First-principles data

orthorhombic La2Ni2Au in Cmmm / DFT-r2SCAN / elastic shear modulus 20.7 GPa / Young modulus 57.2 GPa / Poisson coefficient 0.38 / calculated density 9.17 g/cm³ / bulk modulus (K) 79.3 GPa / universal anisotropy index (5G_V/GR + KV/KR − 6) 0.27
trigonal LiGeP in P3m1 / PET-OMat-S+D3(BJ) (machine-learned potential) / minimum optical phonon frequency ω_min at the Γ point (imaginary modes negative) 165.9 1/cm
monoclinic C12H22F3OP in Cc / r²SCAN+rVV10 / volume per atom 8.6 Å3/atom
Janus SnSeS, Ni_Sn / r²SCAN+rVV10 with HSE06 band edges / unpaired-spin count for q = +2 0.00 / unpaired-spin count for q = 0 0.00 / unpaired-spin count for q = -1 1
Sr6Ga2RuO12 in C2/m / DFT-r2SCAN / elastic stiffness constant C11 206 GPa / elastic stiffness constant C12 60.5 GPa / elastic stiffness constant C13 88.7 GPa / elastic stiffness constant C22 207 GPa / elastic stiffness constant C23 88.4 GPa / elastic stiffness constant C33 234 GPa
cubic ScCu4Zn in F-43m / DFT-r2SCAN / bulk modulus B0 131 GPa
triclinic MgPtMoO6 in P-1 / DFT-r2SCAN / calculated density 7.03 g/cm³ / energy above the lowest-energy combination of other phases 21 meV/atom / cohesive energy per atom 5.19 eV per atom
rhombohedral LaNi2Si in R-3m / DFT-HSE06 / theoretical electronic band gap 0.00 eV
monoclinic Lu2O2(O2) in C2/m, C_O, chemical potentials from equilibrium with the compound's decomposition products, position 4i, (x, y, z) = (0.4, 0, 0.55) / r²SCAN with HSE06 band edges / formation energy in the +2 charge state with the Fermi level at the valence band maximum 4.98 eV / formation energy in the +1 charge state with the Fermi level at the valence band maximum 6.60 eV / formation energy in the -1 charge state with the Fermi level at the valence band maximum 9.34 eV / formation energy in the -2 charge state with the Fermi level at the valence band maximum 12.53 eV
tetragonal Sr2IrN in I-42d / r²SCAN+rVV10 / average Bader volume of Sr 27.7 Å^3 / average Bader volume of Ir 37.3 Å^3 / average Bader volume of N 13.2 Å^3
rhombohedral SrCaTeSe in R3m, N_Se / r²SCAN+rVV10 with HSE06 band edges (remark: further charges may be stable) / E_ZPL (electron capture, initial charge 0) 1.71 eV / Franck–Condon shift for electron capture at charge 0 0.59 eV / average phonon energy ⟨ħω⟩ for electron trapping at a defect of charge 0 20 meV / lower-bound estimate of the Huang–Rhys parameter S for electron trapping in charge state 0 30.0 / classical energy barrier to non-radiative electron capture by the defect in charge state 0 0.54 eV / vertical emission energy for radiative electron capture by the 0 state 1.13 eV
monoclinic Ag3Zn3Ga2 in C2/m / DFT-r2SCAN / worst-axis ρ0λ 16.4 ×10⁻¹⁶ Ω m²
cubic Mn2CoGa in F-43m, under biaxial strain of +2.4% in the (111) plane, other dimensions fixed / SevenNet-l3i5 (machine-learned potential) / minimum optical phonon frequency ω_min at the Γ point (imaginary modes negative) 19.41 1/cm
tetragonal MgGa2SiAs4 in I-42m, Tm_Mg / r²SCAN with HSE06 band edges (remark: 4f levels left out) / ε(+/0) − Ev 1.54 eV / Ec − ε(+/0) 0.01 eV
LuTi2Ga4 in I4/mmm / DFT-r2SCAN / average Lu Bader charge 1.54 e / average Ti Bader charge 1.05 e / average Ga Bader charge -0.91 e
monoclinic Ti6C5Se in C2/m / LAK / density of states within about 0.4 eV of the Fermi energy 0.291 states/eV per atom